{"formula": "CsLi3Zn2Se4", "sg": "Imm2", "xc": "HSE06", "calculated least direct gap [eV]": 2.87}
{"formula": "F8NbZr", "sg": "Cmmm, No. 65", "xc": "r2SCAN", "volume [Å³/atom]": 13.6}
{"formula": "BP grown at 1100 °C (anion share 0.5) with Be at a doping level of 10^20.35 cm⁻³", "xc": "VASP (PBEsol with hybrid band edges)", "remark": "in holes, at the solubility limit", "log10 of the doping limit per cm³": 18.64}
{"formula": "4H-tin disulfide", "case": "two-dimensional (2D) nanosheet, 4L", "xc": "PET-OMAD-S+D3(BJ) (machine-learned potential)", "cleavage energy [J/m2]": 0.53}